First-principles data

- Cu3Au-type PtCu3: DFT-r2SCAN electron phonon coupling lambda 0.13, three lowest branches share of lambda 37 %, superconducting temperature 0.00 K, superconducting temperature anisotropic 0.00 K, Sommerfeld coefficient with phonon enhancement 4.4 mJ/(K² mol of formula units), states of both spins at Fermi level 0.41 per eV per atom
- ScPt5Si [P4/mmm, #123]: PBEsol+SOC electron phonon coupling lambda 0.19, three lowest branches share of lambda 29 %, superconducting temperature 0.00 K, superconducting temperature anisotropic 0.00 K, Sommerfeld coefficient with phonon enhancement 8.3 mJ/(K² mol of formula units), states of both spins at Fermi level 0.42 per eV per atom